Compound & Space group & Case & Method & Scalar surface stress ½ Tr f (positive if tensile) [N/m] \\
\hline
Pd$_4$Si(001) slab & Cmmm & terminated by half a layer of Pd, with Pd$_2$Si beneath & r²SCAN & 1.5 \\
SrRh2Ge2 & I4/mmm & (101) surface, ending in half a plane of Sr over Rh & r²SCAN & 0.9 \\
Ba$_2$FeNi$_2$N$_2$(110) slab & Cmce & terminated by half a layer of Fe, with N beneath & r²SCAN & 0.4 \\
Ca$_2$Fe$_2$Si$_2$C(001) slab & C2/m & Ca-terminated, with Si beneath & r²SCAN & 0.0 \\
PtSbS(210) slab & P2$_1$3 & S-terminated, with S and 2 Pt beneath & r²SCAN & 1.2 \\
AsSe$_2$(31-2) slab & C2/m & Se-terminated, with Se and Se beneath & r2SCAN+rVV10 & -0.5 \\
bilayer ruthenate Ca$_3$Ru$_2$O$_7$(100) slab & - & O-terminated, with Ca beneath & r²SCAN & 0.8 \\
U$_2$W$_3$Si$_4$(010) slab & P2$_1$/c & UW-terminated, with Si beneath & r²SCAN & 2.2 \\
CaCo$_2$Ga$_3$(001) slab & Cmcm & terminated by half a layer of Co, with CaGa$_3$ beneath & r²SCAN & 1.1 \\
SrMg$_2$Sb$_2$(10-11) slab & P-3m1 & Mg-terminated, with Sb beneath & r2SCAN+rVV10 & 0.3 \\
ullmannite-type IrSbSe(210) slab & - & Sb-terminated, with Ir beneath & r²SCAN & 0.7 \\
Hg$_2$Ge$_2$As$_3$P(100) slab & C2 & terminated by half a layer of As, with HgGe beneath & r2SCAN+rVV10 & 1.2 \\